Formula  Symmetry  Theory  Mass that the first step takes up as Mg [%]
magnesium gallium tin nitride (MgGa<sub>2</sub>SnN<sub>4</sub>)  Pmn2<sub>1</sub>  r²SCAN+rVV10  14.4